Calculated properties

## Sc2RbNTe2 [P4/mmm]
DFT (r2SCAN) results
cell volume V: 159.7 Å³
number of formula units Z: 1

## Ruddlesden–Popper FeSr2O3F
DFT (PBE) results
volume of the unit cell (Z = 2): 200.6 Å³

## Al3B2P3As2 [R3m]
DFT (PBEsol) results
unit cell volume (hexagonal axes): 529.0 Å³
number of atoms in the cell: 30

## Ag2PbGeTe4 [Ama2]
DFT (PBEsol) results
unit cell volume: 953.6 Å³
number of formula units Z: 4
volume per atom: 29.80 Å³

## GaAuCa2 [Fm-3m]
DFT (r2SCAN) results
unit cell volume (16 atoms): 381.8 Å³

## rock-salt HfN
DFT-LDA results
volume of the unit cell (Z = 4): 89.03 Å³

## CsI2Br [R3m]
DFT (r2SCAN) results
unit cell volume (hexagonal axes): 540.5 Å³
number of atoms in the cell: 12
volume per atom: 45.04 Å³

## SrIn2GeO6 [Iba2]
DFT (r2SCAN) results
cell volume V: 2166 Å³
number of formula units Z: 16

## CuRhY3 [R3]
DFT (r2SCAN) results
unit-cell volume (hexagonal axes, Z = 9): 1064 Å³

## Fe3Mn [P4/mmm]
DFT (PBEsol) results
unit cell volume: 42.99 Å³
number of formula units Z: 1

## BaCO3 [C2/m]
DFT-LDA results
unit cell volume: 295.8 Å³
number of atoms in the cell: 20

## ZrHfC [P3m1]
DFT (PBEsol) results
volume of the unit cell: 49.43 Å³
number of formula units Z: 1

## Mg6Li [P63/m]
DFT (r2SCAN) results
unit-cell volume (Z = 2): 309.0 Å³
volume per atom: 22.07 Å³

## ordered Rb0.75Li0.25I2 [Cm]
vdW-DF3-opt2 results
cell volume: 1085 Å³
number of atoms in the cell: 24

## Ti2NbHfO8 [Cmmm]
SevenNet-l3i5 (machine-learned potential) results
unit-cell volume: 279.3 Å³
number of atoms in the cell: 24

## Pb2Na2S3 [C2/c]
r2SCAN+rVV10 results
unit-cell volume: 745.1 Å³
number of formula units Z: 4
volume per atom: 26.61 Å³

## TaYSe4 [P2/c]
PET-OMAD-S (machine-learned potential) results
unit cell volume (12 atoms): 290.2 Å³

## RuMnCe2Si2 [P-4m2]
DFT (r2SCAN) results
cell volume: 115.0 Å³
number of atoms in the cell: 6

## ZnK4P2 [R-3m]
DFT (r2SCAN) results
cell volume V (hexagonal axes): 716.9 Å³
number of formula units Z: 3

## PdIrMgY [F-43m]
DFT (r2SCAN) results
unit-cell volume: 289.8 Å³
number of formula units Z: 4

## cubic SrTiO3 [Pm-3m]
RPBE results
unit cell volume: 62.80 Å³
number of formula units Z: 1

## Ag3Al [I4/mmm]
EAM (force field) results
conventional cell volume: 135.0 Å³
number of atoms in the cell: 8

## Ca4P2Se [I-42d]
DFT (r2SCAN) results
volume of the unit cell (Z = 4): 674.8 Å³

## LaSI [R-3m]
DFT (r2SCAN) results
cell volume V (hexagonal axes): 661.3 Å³
number of atoms in the cell: 18

## Ba2ZnP2O8 [C2/m]
DFT (r2SCAN) results
unit cell volume: 420.7 Å³
number of atoms in the cell: 26

## Bi2La6TeSe3 [C2/m]
r2SCAN+rVV10 results
unit cell volume: 759.8 Å³
number of formula units Z: 2
volume per atom: 31.66 Å³

## MnBr2 [P-3m1]
HSEsol results
volume of the unit cell (3 atoms): 83.67 Å³
volume per atom: 27.89 Å³

## B11 AgZr [P4/nmm]
PET-OMAD-S (machine-learned potential) results
unit-cell volume (Z = 2): 77.43 Å³

## ordered Cd0.75Hg0.25O [Pm-3m]
DFT (PBEsol) results
unit cell volume: 105.8 Å³
number of atoms in the cell: 8
volume per atom: 13.22 Å³

## SnS2 [Pnnm]
PET-MAD-S 1.6 (machine-learned potential) results
unit-cell volume: 161.0 Å³
number of atoms in the cell: 6

## tetragonal CuSrO2
mBEEF results
unit-cell volume (4 atoms): 54.07 Å³

## Ga2InGe3 [R3m]
DFT (r2SCAN) results
unit cell volume (hexagonal axes): 1650 Å³
number of atoms in the cell: 72